First-principles data

When Ba2Pd4AuSn3 (P-4m2) is calculated with r2SCAN meta-GGA, the average Bader charge of Ba is 1.31 e, the average Bader charge of Pd is -0.69 e, the average Bader charge of Au is -0.55 e and the average Bader charge of Sn is 0.23 e.
When SrCaAuAl (Amm2) (on the lattice of SrCaAuZn) is calculated with GGA-PBEsol, the λep is 0.498 and the electron mean free path at 300 K is 4.656 nm.
When TGG (Tb3Ga5O12) is calculated with r2SCAN meta-GGA, the volume is 11.7 Å^3/atom.
When ordered Ga0.2Al0.8As0.8Sb0.2 (I-4m2) is calculated with PET-MAD-S 1.6 (machine-learned potential), the volume is 24.2 Å^3/atom.
When TiFeIrGa (F-43m) (600 K) is calculated with r2SCAN meta-GGA, the median free path of the heat carriers is 27 nm, the median heat-carrier speed is 2.7 km s⁻¹ and the median relaxation time τ of the heat carriers is 8.4 ps.
We ran r²SCAN+rVV10 on Y3CoBi (P21/m) and found that its magnetic moment on the cobalt atom is 1.41 Bohr magnetons and its magnetic moment on the bismuth atom is -0.03 Bohr magnetons.
When orthorhombic silicon disulfide is calculated with r²SCAN+rVV10, the elastic constant C44 is 6.1 GPa, the elastic constant C55 is 1.1 GPa and the elastic constant C66 is 11.0 GPa.
We ran r2SCAN meta-GGA on Mg2Rh4GaSn (P4/mmm) and found that its Tc (μ* = 0.10) is 0.00 K and its Tc (μ* = 0.16) is 0.00 K.
When 1T-platinum diselenide (P-3m1) is calculated with r²SCAN+rVV10, the rms displacement of Pt along c at 298 K is 0.092 Å, the rms displacement of Pt perpendicular to c at 298 K is 0.061 Å, the rms displacement of Se along c at 298 K is 0.091 Å and the rms displacement of Se perpendicular to c at 298 K is 0.075 Å.
We ran HSE06 hybrid DFT on Rb2Ce2ZrSe6 (C2/m) and found that its calculated minimum direct energy gap is 2.74 eV.
We ran r2SCAN meta-GGA on amorphous hafnium lutetium strontium oxide (Hf0.85Lu0.09Sr0.06O1.895) (remark: a learned potential made the glass) and found that its static relative permittivity εr is 18.3.
We ran r²SCAN+rVV10 on a Cu(111) coating on SrHfO3(001) (orthorhombic perovskite type) (remark: this method failed a lab check: a work of adhesion's change between two substrates) and found that its reversible work per unit area to separate the interface into two free surfaces is 1.17 J/m2, its work of adhesion Wad (at most 2γ_metal) is 1.17 J/m2 and its angle of contact is 112 °.
We ran r²SCAN + spin-orbit coupling on Ti2Mn2RuIrSi2 (P-4m2) and found that its net spin magnetization is 0.11 T.
We ran MS-B86bl on a neutral Al-on-La antisite in La2CoAl8 (P4/mmm) (33-atom cell) and found that its D(E) averaged from about 0.4 eV below to about 0.4 eV above EF is 0.397 states/eV per atom.
When Zn5MnO4(BO3)2 (Pmc2_1) is calculated with r²SCAN+U, the number of 2p electrons per oxygen atom in filled states is 5.1 and the centroid of the occupied O 2p PDOS (EF = 0) is -4.02 eV.
When SrCaAgGe (F-43m) is calculated with r2SCAN meta-GGA, the Im ε_inter at ħω = 0.5 eV is 9.8, the Im ε_inter at ħω = 0.75 eV is 34, the Im ε_inter at ħω = 1 eV is 9.8, the Im ε_inter at ħω = 1.25 eV is 9.7, the Im ε_inter at ħω = 1.5 eV is 13 and the Im ε_inter at ħω = 2 eV is 18.